DFT results

HSE06 run on GaInBa2O5 in Imma finished: minimum vertical separation between the two lowest conduction bands near the CBM (HSE06, up to 5 eV) = 1.87 eV